{"compound": "HfTaB2N", "space_group": "No. 160", "system": "spin-orbit: if heavy", "method": "the Boltzmann equation for a metal (on r²SCAN's electron-phonon coupling, with PBEsol's spin-orbit correction)", "phonon-limited resistivity at 300 K [μΩ cm]": 18.25, "phonon-limited resistivity at 300 K along the best direction in r2SCAN, with any correction for spin-orbit coupling [μΩ cm]": 15.94, "ratio of the highest to the lowest resistivity by direction in r2SCAN, with any correction for spin-orbit coupling": 1.61, "mean free path of electrons at 300 K in r2SCAN, with any correction for spin-orbit coupling [nm]": 9.8, "Drude lifetime of the electrons at 300 K in r2SCAN, with any correction for spin-orbit coupling [fs]": 11.8, "resistivity at 300 K of a square wire 8 nm wide in r2SCAN, with any correction for spin-orbit coupling [μΩ cm]": 32.9}
{"compound": "Y4ZrRu2N", "space_group": "No. 15", "system": "spin-orbit: if heavy", "method": "phonons alone in r²SCAN, at 300 K", "phonon-limited resistivity at 300 K [μΩ cm]": 113.46, "mean free path of electrons at 300 K [nm]": 3.2}